Calculated properties

Within BLYP, TaVW<sub>2</sub>C<sub>3</sub> (R3m, #160) is found to have a DOS near E<sub>F</sub> (about ±0.2 eV) of 0.467 states/eV per atom.
CsKIn<sub>2</sub>Pb<sub>2</sub> (P4mm, #99) was studied in DFT-LDA (remark: doubtful: the k-mesh, or the interpolation on it, may be too coarse), where its DOS near E<sub>F</sub> (about ±0.2 eV) equals 0.240 states/eV per atom.
IrRhCuSi (F-43m, #216) was studied in r2SCAN meta-GGA, where its DOS near E<sub>F</sub> (about ±0.2 eV) equals 0.320 states/eV per atom, its avg. Fermi velocity v<sub>F</sub> equals 6.679 10⁵ m/s, its Drude plasma energy ħω_p averaged over directions equals 5.857 eV and its directionally averaged resistivity–mean free path product equals 11.19 10⁻¹⁶ Ω m².
Within DFT-LDA, CaPdAuGa (R3m, #160) is found to have a DOS near E<sub>F</sub> (about ±0.2 eV) of 0.447 states/eV per atom and an avg. Fermi velocity v<sub>F</sub> of 7.464 10⁵ m/s.
Y<sub>2</sub>AlSi<sub>2</sub> (Immm, #71) (-1% biaxial strain in the (001) plane) was studied in r2SCAN meta-GGA, where its DOS near E<sub>F</sub> (about ±0.2 eV) equals 0.438 states/eV per atom, its energy relative to the unstrained structure equals 2.391 meV per atom and its mean in-plane stress σ<sub>∥</sub> (positive = tensile) equals -1.879 GPa.
VHf<sub>2</sub>TaSi<sub>4</sub> (Pmmm, #47) was studied in r²SCAN+rVV10, where its DOS near E<sub>F</sub> (about ±0.2 eV) equals 0.451 states/eV per atom.
The (100) surface of PtAl3 (Pnma) (3.4 Å film) was studied in DFT (PBEsol), where its DOS near E<sub>F</sub> (about ±0.2 eV) equals 0.456 states/eV per atom.
A (110) slab of Mn<sub>2</sub>Fe<sub>3</sub>Pt<sub>2</sub>Ni<sub>3</sub> (P4mm, #99) (7.3 Å film) was studied in r²SCAN+rVV10 (remark: not the ground state), where its DOS near E<sub>F</sub> (about ±0.2 eV) equals 0.622 states/eV per atom, its spin polarisation in the vicinity of the Fermi level equals -55.82 % and its highest spin moment of any atom equals 4.453 μB.
Within r2SCAN meta-GGA, HfAgSi<sub>2</sub> (P4/nmm, #129) is found to have a DOS near E<sub>F</sub> (about ±0.2 eV) of 0.383 states/eV per atom, a Hill-averaged shear modulus G<sub>H</sub> of 75.41 GPa, a Young's modulus (Voigt–Reuss–Hill average) of 189.3 GPa, an elastic modulus C<sub>11</sub> of 225.4 GPa, an elastic modulus C<sub>12</sub> of 114.6 GPa and an elastic modulus C<sub>13</sub> of 83.42 GPa.
WCo<sub>5</sub> (P-62m, #189) was studied in DFT (PBEsol), where its DOS near E<sub>F</sub> (about ±0.2 eV) equals 1.019 states/eV per atom, its spin polarisation in the vicinity of the Fermi level equals -20.01 % and its highest spin moment of any atom equals 0.869 μB.
Within r2SCAN meta-GGA, Ba<sub>2</sub>IrO<sub>4</sub> (I4/mmm, #139) is found to have a DOS near E<sub>F</sub> (about ±0.2 eV) of 0.503 states/eV per atom.
Y<sub>3</sub>PdIn<sub>5</sub> (P-62m, #189) (+0.75% uniaxial strain along [1-100]) was studied in r²SCAN+SOC, where its DOS near E<sub>F</sub> (about ±0.2 eV) equals 0.291 states/eV per atom, its energy relative to the unstrained structure equals 0.428 meV per atom and its uniaxial stress (+ tensile, − compressive) equals 0.750 GPa.
Ba<sub>2</sub>TaSnO<sub>6</sub> (P4/mmm, #123) (at 16 GPa) was studied in DFT (PBEsol), where its DOS near E<sub>F</sub> (about ±0.2 eV) equals 0.292 states/eV per atom.
HfAuAl (P-6m2, #187) was studied in WC, where its DOS near E<sub>F</sub> (about ±0.2 eV) equals 0.516 states/eV per atom, its avg. Fermi velocity v<sub>F</sub> equals 4.834 10⁵ m/s and its total-energy difference E − E_F-43m equals -34.01 meV per atom.
Within HSE06 hybrid DFT, LaRu<sub>2</sub>SiAs (I4mm, #107) (+1% biaxial strain in the (001) plane) is found to have a DOS near E<sub>F</sub> (about ±0.2 eV) of 0.321 states/eV per atom.
MgLaCu<sub>2</sub>Sb<sub>2</sub> (P-3m1, #164) was studied in r2SCAN meta-GGA, where its DOS near E<sub>F</sub> (about ±0.2 eV) equals 0.348 states/eV per atom.
Cu3Ag3In2 (R-3m) (+3% biaxial strain in the (10-10) plane) was studied in r2SCAN meta-GGA (remark: doubtful: the k-mesh, or the interpolation on it, may be too coarse), where its DOS near E<sub>F</sub> (about ±0.2 eV) equals 0.277 states/eV per atom.
Within HSE06 hybrid DFT, indium bismuthide (InBi) (P4/nmm, #129) (-1% uniaxial strain along [110]) (remark: doubtful: the k-mesh, or the interpolation on it, may be too coarse) is found to have a DOS near E<sub>F</sub> (about ±0.2 eV) of 0.115 states/eV per atom.
MnPt<sub>2</sub>Ni<sub>5</sub> (Cmmm, #65) (on the lattice of MnFe2Ni5) was studied in LDA (VWN), where its DOS near E<sub>F</sub> (about ±0.2 eV) equals 1.615 states/eV per atom, its spin polarisation in the vicinity of the Fermi level equals -2.21 % and its highest spin moment of any atom equals 2.590 μB.
Within HSE06 hybrid DFT, SrMgAl<sub>4</sub> (P6/mmm, #191) (on the lattice of SrMgGa4) is found to have a DOS near E<sub>F</sub> (about ±0.2 eV) of 0.382 states/eV per atom.
Ir3Pt (R-3m) was studied in DFT-LDA, where its DOS near E<sub>F</sub> (about ±0.2 eV) equals 1.058 states/eV per atom and its avg. Fermi velocity v<sub>F</sub> equals 5.376 10⁵ m/s.
Within r2SCAN meta-GGA, Mn<sub>5</sub>Co (P-62m, #189) is found to have a DOS near E<sub>F</sub> (about ±0.2 eV) of 1.198 states/eV per atom.
Within HSE06+D3(BJ), VPtS<sub>2</sub>Se<sub>2</sub> (P3m1, #156) is found to have a DOS near E<sub>F</sub> (about ±0.2 eV) of 0.109 states/eV per atom, a spin polarisation in the vicinity of the Fermi level of 93.80 % and a highest spin moment of any atom of 1.323 μB.
TiMoCo<sub>4</sub>Ag<sub>2</sub> (P-4m2, #115) was studied in TM, where its DOS near E<sub>F</sub> (about ±0.2 eV) equals 0.579 states/eV per atom.